Crystal; Space group; Case; Functional; γ (r2SCAN, with SOC correction if any) [mJ/(mol K²)]
Ba4O3; R-3m, rhombohedral; -; r²SCAN with the coupling to phonons; 9.62
NaSc2O3; P-3m1; spin-orbit: if heavy; r²SCAN with the coupling to phonons; 6.38